strontium metasilicate in R-3m, No. 166, temperature: 300, mass of: Sr, mass: 226.0
functional: Boltzmann equation in r²SCAN, with Sr's mass set to 226
relative coherence contribution to the lattice thermal conductivity at room temperature (BTE, r2SCAN, one element's mass changed): 6.72 %
Γ_4ph/Γ_total of heat-carrying phonons at room temperature (r2SCAN, BTE, mass of one element changed): 8.8 %
phonon mean free path at 50% cumulative lattice thermal conductivity at room temperature (BTE, r2SCAN, one element's mass changed): 22.0 nm
κL along a at room temperature (BTE, r2SCAN, one element's mass modified): 6.53 W/(m K)
r2SCAN lattice thermal conductivity κ_lat in the b direction at room temperature from the Boltzmann transport equation with one element's mass altered: 6.53 W/(m K)
r²SCAN Boltzmann transport lattice thermal conductivity κ_lat along c at room temperature with an artificial mass for one element: 8.76 W/(m K)